Calculated properties

rhombohedral Lu4Ca3O9 (space group R32) by r²SCAN → volume of the unit cell (hexagonal axes) 691.0 Å³, number of atoms in the cell 48
cubic Sc2Pd3S6 (space group Im-3m) by rev-vdW-DF2 → cell volume V 1022 Å³, number of formula units Z 4
MnCo3PbGe3 (space group R3) by GGA-PBEsol → volume of the unit cell (hexagonal axes, 24 atoms) 328.4 Å³, volume per atom 13.68 Å³
orthorhombic MnZn3O4 (space group Pmmm) by HISS → unit cell volume (Z = 1) 79.33 Å³, volume per atom 9.916 Å³